Simulation summary

[PBEsol+DMFT] Rh3NiGa2(11-20) slab in #164, slab thickness = 6.3 Å: Sommerfeld coefficient = 26.760 mJ/(mol K²)
[PBEsol+DMFT] Co2AlSi2 in #164: Sommerfeld coefficient = 3.965 mJ/(mol K²)
[r2SCAN meta-GGA] Ti2WGe6 in #21: energy above hull (E_hull) = 74 meV atom⁻¹, atomisation energy per atom = 4.74 eV atom⁻¹, electronic density of states at the Fermi level N(E_F) = 0.26 per eV per atom, bare linear specific-heat coefficient γ_b = 5.58 mJ/(mol K²), mass density = 8.54 g/cm^3, SOC-corrected formation energy = -0.221 eV atom⁻¹
[r2SCAN meta-GGA] Pd4Zn3Si in #139: energy above hull (E_hull) = 35 meV atom⁻¹, atomisation energy per atom = 3.72 eV atom⁻¹, electronic density of states at the Fermi level N(E_F) = 0.37 per eV per atom, bare linear specific-heat coefficient γ_b = 7.04 mJ/(mol K²), mass density = 9.74 g/cm^3
[r2SCAN meta-GGA] Eu2In in #62: energy above hull (E_hull) = 0.0 meV atom⁻¹, atomisation energy per atom = 2.71 eV atom⁻¹, electronic density of states at the Fermi level N(E_F) = 1.43 per eV per atom, bare linear specific-heat coefficient γ_b = 10.08 mJ/(mol K²), mass density = 6.86 g/cm^3
[r2SCAN meta-GGA] La6Mg23P in Fm-3m: energy above hull (E_hull) = 0.0 meV atom⁻¹, atomisation energy per atom = 2.46 eV atom⁻¹, electronic density of states at the Fermi level N(E_F) = 0.73 per eV per atom, bare linear specific-heat coefficient γ_b = 51.9 mJ/(mol K²), mass density = 3.02 g/cm^3
[r2SCAN, harmonic] Ca3ReN3 in #63: upper edge divided by lower edge of the lowest-frequency gap in the r2SCAN phonon spectrum (set to 1 without a gap) = 1.3, r2SCAN zero-point vibrational energy = 55.4 meV atom⁻¹, r2SCAN phonon entropy S_ph(298 K) = 158.2 J/(mol K)
[r2SCAN meta-GGA] Y2Ni2Al3 in #12: energy above hull (E_hull) = 34 meV atom⁻¹, atomisation energy per atom = 4.66 eV atom⁻¹, electronic density of states at the Fermi level N(E_F) = 0.63 per eV per atom, bare linear specific-heat coefficient γ_b = 10.29 mJ/(mol K²), mass density = 4.97 g/cm^3
[r2SCAN meta-GGA] amorphous Fe73B27 (remark: a learned potential made the glass): lattice vibrational entropy at 300 K = 2.78 k_B per atom, zero-point energy per atom = 53.6 meV atom⁻¹
[PET-OMAD-S (machine-learned potential)] Sr2OTe in #129: minimum optical phonon frequency ω_min at the Γ point (imaginary modes negative) = 49.01 1/cm, directionally averaged linear coefficient of thermal expansion (CTE) at 300 K = 15.62 10⁻⁶/K, in-plane (⊥ c) coefficient of linear thermal expansion at 300 K = 14.53 10⁻⁶/K, linear thermal expansion coefficient parallel to the c axis at 300 K = 17.82 10⁻⁶/K, Grüneisen constant γ at 300 K = 1.433, Cp (300 K) = 95.20 J/(mol K)
[r2SCAN meta-GGA] Rb2MoO4 in C2/m: vibrational entropy S_vib at T = 50 K = 37.1 J/(mol K), vibrational entropy S_vib at T = 100 K = 90.3 J/(mol K), vibrational entropy S_vib at T = 200 K = 166.6 J/(mol K), vibrational entropy S_vib at T = 298 K = 219.8 J/(mol K), vibrational entropy S_vib at T = 600 K = 326.9 J/(mol K), vibrational entropy S_vib at T = 1000 K = 411.6 J/(mol K)
[r2SCAN meta-GGA] Hf5TiZn4 in P4/mmm: energy above hull (E_hull) = 39 meV atom⁻¹, atomisation energy per atom = 4.42 eV atom⁻¹, electronic density of states at the Fermi level N(E_F) = 0.57 per eV per atom, bare linear specific-heat coefficient γ_b = 13.3 mJ/(mol K²), mass density = 10.97 g/cm^3, SOC-corrected formation energy = -0.187 eV atom⁻¹
[a learned potential, harmonic, at constant volume, on a structure that the potential relaxed and DFT didn't] Ba2MgWO6 in Fm-3m: lattice specific heat C_v at 298 K (harmonic phonons, ML potential) = 197 J/(mol K)
[r2SCAN meta-GGA] Mg2RhIr in Fm-3m: energy above hull (E_hull) = 52 meV atom⁻¹, atomisation energy per atom = 4.38 eV atom⁻¹, electronic density of states at the Fermi level N(E_F) = 0.56 per eV per atom, bare linear specific-heat coefficient γ_b = 5.24 mJ/(mol K²), mass density = 9.67 g/cm^3, SOC-corrected formation energy = -0.368 eV atom⁻¹
[r2SCAN meta-GGA] YbPd5Al2 in #139: energy above hull (E_hull) = 0.0 meV atom⁻¹, atomisation energy per atom = 4.61 eV atom⁻¹, electronic density of states at the Fermi level N(E_F) = 0.85 per eV per atom, bare linear specific-heat coefficient γ_b = 16.08 mJ/(mol K²), mass density = 10.09 g/cm^3, SOC-corrected formation energy = -0.907 eV atom⁻¹
[r2SCAN, harmonic, at constant volume] V2AlC MAX phase in #194, element: Al: harmonic phonon specific heat C_ph at 298 K using the r2SCAN functional = 75.2 J/(mol K)